First-principles data

L12 Cu3Al, neutral copper vacancy defect, Cu-rich
functional: r2SCAN
formation energy before relaxation: 1.15 eV
variation of the total magnetic moment: 0.0 Bohr magnetons